{"compound": "monoclinic RbTl2MnCl6", "space_group": "P21/c", "method": "r2SCAN+U+rVV10", "site moments (Mn) [μB]": 3.83}
{"compound": "LiBaEuO3", "space_group": "Cmcm", "method": "r2SCAN", "site moments (Eu) [μB]": 5.98}
{"compound": "tetragonal U2RhC2", "space_group": "I4/mmm", "method": "r2SCAN", "site moments (U) [μB]": 1.18, "site moments (Rh) [μB]": -0.24, "site moments (C) [μB]": -0.13}
{"compound": "L12 MnPt3", "space_group": "Pm-3m", "method": "r2SCAN", "site moments (Mn) [μB]": 4.06, "site moments (Pt) [μB]": 0.19, "observed": "ordered moment = 3.64 μB (Cu3Au type, for Mn, ordered state), ordered moment = 0.26 μB (Cu3Au type, for Pt)"}
{"compound": "tetragonal Ni4Ir2GaSi", "space_group": "P-4m2", "method": "r2SCAN", "site moments (Ir) [μB]": 0.28}
{"compound": "orthorhombic CuCr2WO8", "space_group": "Cmmm", "method": "r2SCAN+U", "site moments (Cu) [μB]": -0.76, "site moments (Cr) [μB]": 1.90, "site moments (W) [μB]": 0.08}
{"compound": "triclinic KNa2MnBr6", "space_group": "P1", "method": "r2SCAN+U+rVV10", "site moments (Mn) [μB]": 4.04}
{"compound": "orthorhombic Ti6Co5Ir", "space_group": "Immm", "method": "r2SCAN", "site moments (Ir) [μB]": 0.16}